Computed values

compound & space group & functional & remark & result \\
\hline
La2H2I3Cl & P3m1 & r2SCAN+rVV10 & - & hull distance 3 meV/atom; cohesive energy E_c 4.02 eV/atom; mass density 5.16 g/cm3; energy of formation including the spin-orbit interaction -1.666 eV/atom \\
CaAu2Cl8 & C2/c & r2SCAN+rVV10 & - & hull distance 0.0 meV/atom; cohesive energy E_c 2.95 eV/atom; mass density 4.01 g/cm3; energy of formation including the spin-orbit interaction -1.115 eV/atom \\
Rb6AuBr5 & C2/m & r2SCAN+rVV10 & - & hull distance 23 meV/atom; cohesive energy E_c 3.02 eV/atom; mass density 3.82 g/cm3; energy of formation including the spin-orbit interaction -1.660 eV/atom \\
RbCuCl2F & I4/mcm & r2SCAN+U & - & hull distance 34 meV/atom; mass density 3.65 g/cm3 \\
CeTh3S8 & I4/mmm & r2SCAN & - & hull distance 15 meV/atom; cohesive energy E_c 6.03 eV/atom; mass density 6.16 g/cm3; energy of formation including the spin-orbit interaction -2.237 eV/atom \\
K5HF4 & R-3m & r2SCAN & - & hull distance 3 meV/atom; cohesive energy E_c 3.41 eV/atom; mass density 2.34 g/cm3 \\
In2AlF5 & P4/mmm & r2SCAN & - & hull distance 92 meV/atom; cohesive energy E_c 4.38 eV/atom; mass density 4.05 g/cm3 \\
BaAg2GeSeS3 & P1 & r2SCAN+rVV10 & - & hull distance 2 meV/atom; cohesive energy E_c 3.98 eV/atom; mass density 5.18 g/cm3 \\
C6H6B2O4F2 & P-1 & r2SCAN+rVV10 & - & hull distance 270 meV/atom; cohesive energy E_c 5.25 eV/atom; mass density 1.90 g/cm3 \\
HoH2Br & R-3m & r2SCAN+rVV10 & 4f levels left out & hull distance 0.0 meV/atom; mass density 6.74 g/cm3 \\
Zn2Fe3VO8 & C2/m & r2SCAN+U & - & hull distance 0.0 meV/atom; mass density 5.28 g/cm3 \\
Np2O2Cl4F & C2/m & r2SCAN+U & - & hull distance 0.0 meV/atom; mass density 5.24 g/cm3 \\
Fr2ZnPb & Cmcm & r2SCAN & - & hull distance 2 meV/atom; mass density 6.30 g/cm3; energy of formation including the spin-orbit interaction -0.196 eV/atom \\
ZnBeS2 & Cm & r2SCAN & - & hull distance 23 meV/atom; cohesive energy E_c 3.87 eV/atom; mass density 3.41 g/cm3 \\
C18H11BrCl2N2O & P-1 & r2SCAN+rVV10 & - & hull distance 329 meV/atom; cohesive energy E_c 5.20 eV/atom; mass density 1.76 g/cm3 \\
BaHgSe2 & Pmc2_1 & r2SCAN+rVV10 & - & hull distance 0.0 meV/atom; cohesive energy E_c 3.46 eV/atom; mass density 6.64 g/cm3; energy of formation including the spin-orbit interaction -1.370 eV/atom \\